Computed values

compound  symmetry  system  method  mean screening shift of Al 2p3/2 [eV]
Tm2Ir3Al  P63/mmc  element: Al  r²SCAN  0.37